DFT results

formula  symmetry  method  volume of the unit cell [Å³]  number of atoms in the cell  volume per atom [Å³]
C16H11Cl4CsO6  P-1  r2SCAN+rVV10  483.0  38  12.71